| Formula | Symmetry | Method | Result |
|---|---|---|---|
| Bi2S3 | P21/c | r2SCAN+D3(BJ) | unit cell volume (Z = 4) 508.3 Å³ |
| monoclinic Nb₂V₄Sn₃C₃ | C2/c | r2SCAN meta-GGA | volume of the unit cell (Z = 4) 689.3 Å³ |
| tetragonal Zr₂Ge₂TeO | P4mm | r2SCAN meta-GGA | cell volume V 112.0 Å³; number of atoms in the cell 6; volume per atom 18.67 Å³ |
| monoclinic CuSn₂As₃ | Cc | SOGGA11 | unit cell volume (Z = 4) 612.5 Å³; volume per atom 25.52 Å³ |
| orthorhombic NiSn₂ | Pnma | r2SCAN+rVV10 | volume of the conventional unit cell (12 atoms) 236.5 Å³ |
| Al5InAs6 | P-31m | PET-OMAD-S (machine-learned potential) | unit cell volume 226.9 Å³; number of formula units Z 1 |
| rhombohedral MgSnN₂ | R3m | SevenNet-0 (machine-learned potential) | unit cell volume (hexagonal axes) 174.0 Å³; number of atoms in the cell 12; volume per atom 14.50 Å³ |
| α-Ge₃N₄ | - | PET-OMat-S (machine-learned potential) | unit cell volume (28 atoms) 357.6 Å³ |
| tetragonal LiInO₂ | I4₁/amd | r2SCAN meta-GGA | volume of the unit cell 174.4 Å³; number of atoms in the cell 16 |
| tetragonal Fe₂Tc₂O₇ | I4₁/amd | PBE+U | unit cell volume (Z = 4) 509.5 Å³ |
| rhombohedral Ta₂Mo₃ | R-3m | r2SCAN meta-GGA | cell volume V (hexagonal axes, Z = 3) 247.0 Å³ |
| tetragonal HfGeS₄ | I4₁/a | r2SCAN meta-GGA | volume of the unit cell 462.2 Å³; number of atoms in the cell 24 |
| tetragonal ZnBeSi₂N₄ | I-4 | HSE06 hybrid DFT | unit cell volume 148.2 Å³; number of atoms in the cell 16 |
| orthorhombic YGa₂InN₄ | Pmm2 | DFT (PBE) | unit cell volume 95.32 Å³; number of formula units Z 1; volume per atom 11.92 Å³ |
| trigonal TaSn₂S₃Se₃ | P3m1 | optB88-vdW | unit cell volume (9 atoms) 215.9 Å³ |
| cubic ordered Ca₃Sn₀.₅Si₀.₅O | Fm-3m | mBEEF | unit cell volume 888.3 Å³; number of atoms in the cell 40; volume per atom 22.21 Å³ |
| GaAlP2 | Cm | SevenNet-0 (machine-learned potential) | volume of the conventional unit cell 333.8 Å³; number of formula units Z 4; volume per atom 20.86 Å³ |
| monoclinic Ti₄Bi₂SbAs₅ | Pm | PET-MAD-S 1.6 (machine-learned potential) | cell volume V 235.9 Å³; number of formula units Z 1; volume per atom 19.66 Å³ |
| orthorhombic WGe₅C₆ | C222 | PET-OMat-S (machine-learned potential) | unit-cell volume 302.1 Å³; number of atoms in the cell 24; volume per atom 12.59 Å³ |
| CsTaO3 | C2/m | r2SCAN+rVV10 | volume of the conventional unit cell 698.8 Å³; number of atoms in the cell 40 |
| half-Heusler ZrIrAs | F-43m | PET-OMat-S (machine-learned potential) | conventional cell volume 234.1 Å³; number of atoms in the cell 12 |
| rhombohedral CdCN₂ | R-3m | DFT-LDA | volume of the unit cell (hexagonal axes) 151.9 Å³; number of formula units Z 3 |
| TiW5Tc2 | Pn-3m | r2SCAN meta-GGA | cell volume (16 atoms) 246.9 Å³ |
| tetragonal W₆RhPt | P4/mmm | BLYP | cell volume V 130.7 Å³; number of formula units Z 1 |